DFT results

With DFT-r2SCAN, we obtain for Sr₂YbTaO₆ (space group P2₁/c, No. 14) (for T = 300 K) a lattice heat conductivity of 3.5 W/m·K, a κ_L (isotopically pure) of 3.5 W/m·K, a polycrystalline lattice thermal conductivity (100 nm grain size) of 2.6 W/m·K, a phonon thermal diffusivity of 1.4 mm²/s, a ρc_v of 2.47 MJ/(m³ K) and a heat-capacity-weighted phonon–phonon linewidth in per cent of frequency of 3.0.
Calculations on Mg₈Pd₂Ag (space group C2/m, No. 12) with DFT-r2SCAN yield an absorption cross section per unit volume of a small sphere in water from 400 to 700 nm of 15 μm²/μm³ and an absorption cross section per unit volume of a small sphere in water from 700 to 1350 nm of 4.4 μm²/μm³.
Calculations on ScFe₂Al₄ (space group I4/mmm, No. 139) with DFT-r2SCAN yield a mean net atomic charge of Sc from Bader analysis of 1.34 e, a mean net atomic charge of Fe from Bader analysis of -0.87 e and a mean net atomic charge of Al from Bader analysis of 0.10 e.
With DFT-r2SCAN, we obtain for Th₃CN₂ (space group P3̄m1, No. 164) an enthalpy of formation of -1.31 eV atom⁻¹.
With DFT-HSE06, we obtain for the (100) facet of zinc tantalate (ZnTa₂O₆) (space group Imm2, No. 44) (outermost layer 2 O, subsurface ZnTa₂O₂, from the bulk band edges) a conduction band minimum below the vacuum level of 3.58 eV.
With r2SCAN with HSE06 band edges, we obtain for the InAlAs₂ (110)/Pt interface (remark: this method failed a lab check: a barrier's change between two contacts on one III–V crystal; this method failed a lab check: a barrier's change between two nitrides or other such compounds on Si or Ge) a barrier height Φ_Bp of 0.76 eV.
As measured, MgMoO4 (C2/m) has a formation enthalpy of -329.9 kcal/mol, or -2.384 eV/atom (298 K). Calculations on wolframite-type magnesium molybdate with r2SCAN+D3(BJ) yield an enthalpy of formation of -2.50 eV atom⁻¹.
With r2SCAN with HSE06 band edges, we obtain for substitutional cobalt on the titanium site (CoTi) in rhombohedral barium titanate (space group R3m, No. 160) a number of unpaired electrons in the +2 charge state of 3, a number of unpaired electrons in the 0 charge state of 5, a number of unpaired electrons in the -1 charge state of 4, a number of unpaired electrons in the -2 charge state of 3 and a number of unpaired electrons in the -3 charge state of 2.